DFT-PBE run on CaGa2P2 (No. 194), Ca(i)^0, cell size N_atoms = 30 finished: maximum host-atom displacement Δr_max = 0.323 Å
DFT-PBEsol run on Al4AsP3 (No. 215), As(i)^0, cell size N_atoms = 32 finished: maximum host-atom displacement Δr_max = 1.081 Å
DFT-r2SCAN run on Cu3Se4V (No. 215), Se(i)^0, cell size N_atoms = 32 finished: maximum host-atom displacement Δr_max = 1.082 Å